formula	symmetry	experiment	method	result
BaPdAuSn2	P4/nmm, no. 129	-	r2SCAN meta-GGA	E above hull 0.0 meV per atom; atomization energy per atom 3.91 eV per atom; Fermi-level density of states 0.48 per eV per atom; bare electronic specific heat coefficient γ 5.70 mJ/(mol K²); theoretical density 8.90 g/cc; heat of formation with spin-orbit effects included -0.696 eV per atom
Sc8As3Te4S	R-3m, no. 166	-	r2SCAN meta-GGA	E above hull 45 meV per atom; atomization energy per atom 4.86 eV per atom; Fermi-level density of states 0.44 per eV per atom; bare electronic specific heat coefficient γ 16.5 mJ/(mol K²); theoretical density 5.19 g/cc; heat of formation with spin-orbit effects included -1.550 eV per atom
NiRhZn6	Fmmm, no. 69	-	r2SCAN meta-GGA	E above hull 97 meV per atom; atomization energy per atom 2.56 eV per atom; Fermi-level density of states 0.34 per eV per atom; bare electronic specific heat coefficient γ 6.40 mJ/(mol K²); theoretical density 8.70 g/cc
Er5Ge3C	P63/mcm	-	r2SCAN meta-GGA	E above hull 15 meV per atom; Fermi-level density of states 0.68 per eV per atom; bare electronic specific heat coefficient γ 14.49 mJ/(mol K²); theoretical density 9.13 g/cc
Pd5PtSb2	Pbam	-	r2SCAN meta-GGA	E above hull 83 meV per atom; atomization energy per atom 4.23 eV per atom; Fermi-level density of states 0.81 per eV per atom; bare electronic specific heat coefficient γ 15.28 mJ/(mol K²); theoretical density 12.35 g/cc; heat of formation with spin-orbit effects included -0.308 eV per atom
Sr3Mg2Au4Ga2	P-3m1	-	r2SCAN meta-GGA	E above hull 61 meV per atom; atomization energy per atom 3.20 eV per atom; Fermi-level density of states 0.54 per eV per atom; bare electronic specific heat coefficient γ 14.1 mJ/(mol K²); theoretical density 7.31 g/cc; heat of formation with spin-orbit effects included -0.649 eV per atom
Zr3Cu4Ge4	Immm	-	r2SCAN meta-GGA	E above hull 16 meV per atom; atomization energy per atom 4.90 eV per atom; Fermi-level density of states 0.44 per eV per atom; bare electronic specific heat coefficient γ 11.3 mJ/(mol K²); theoretical density 7.86 g/cc
GdB6	Pm-3m, no. 221	density 5.31 g/cm³ (cubic, 298 K)	r2SCAN meta-GGA	E above hull 0.0 meV per atom; atomization energy per atom 6.38 eV per atom; Fermi-level density of states 0.15 per eV per atom; bare electronic specific heat coefficient γ 2.52 mJ/(mol K²); theoretical density 5.35 g/cc
Mn2RuRh9	P4/mmm, no. 123	-	r2SCAN meta-GGA	E above hull 14 meV per atom; atomization energy per atom 5.29 eV per atom; Fermi-level density of states 1.01 per eV per atom; bare electronic specific heat coefficient γ 28.4 mJ/(mol K²); theoretical density 11.48 g/cc
ScTiO	P4/nmm, no. 129	-	r2SCAN meta-GGA	E above hull 29 meV per atom; atomization energy per atom 5.97 eV per atom; Fermi-level density of states 0.61 per eV per atom; bare electronic specific heat coefficient γ 4.32 mJ/(mol K²); theoretical density 4.51 g/cc
TiAu4	Immm, no. 71	-	r2SCAN meta-GGA	E above hull 30 meV per atom; atomization energy per atom 3.95 eV per atom; Fermi-level density of states 0.44 per eV per atom; bare electronic specific heat coefficient γ 5.25 mJ/(mol K²); theoretical density 16.09 g/cc; heat of formation with spin-orbit effects included -0.292 eV per atom
Ba6Zn2Al	Immm, no. 71	-	r2SCAN meta-GGA	E above hull 50 meV per atom; atomization energy per atom 2.19 eV per atom; Fermi-level density of states 0.82 per eV per atom; bare electronic specific heat coefficient γ 17.46 mJ/(mol K²); theoretical density 4.11 g/cc
Y2Ni3Al9	C2/c, no. 15	-	r2SCAN meta-GGA	E above hull 14 meV per atom; atomization energy per atom 4.48 eV per atom; Fermi-level density of states 0.43 per eV per atom; bare electronic specific heat coefficient γ 14.1 mJ/(mol K²); theoretical density 4.50 g/cc
La5Si2Sb	I4/mcm	-	r2SCAN meta-GGA	E above hull 15 meV per atom; atomization energy per atom 4.79 eV per atom; Fermi-level density of states 0.66 per eV per atom; bare electronic specific heat coefficient γ 12.56 mJ/(mol K²); theoretical density 5.99 g/cc; heat of formation with spin-orbit effects included -0.851 eV per atom
Cs3Ac2PaTe6	C2/m, no. 12	-	r²SCAN+rVV10	E above hull 30 meV per atom; atomization energy per atom 4.21 eV per atom; Fermi-level density of states 0.50 per eV per atom; bare electronic specific heat coefficient γ 14.3 mJ/(mol K²); theoretical density 5.83 g/cc; heat of formation with spin-orbit effects included -1.540 eV per atom
U2PtAl3	P63/mmc	-	r2SCAN meta-GGA	E above hull 0.0 meV per atom; atomization energy per atom 5.16 eV per atom; Fermi-level density of states 0.90 per eV per atom; bare electronic specific heat coefficient γ 12.72 mJ/(mol K²); theoretical density 11.17 g/cc; heat of formation with spin-orbit effects included -0.607 eV per atom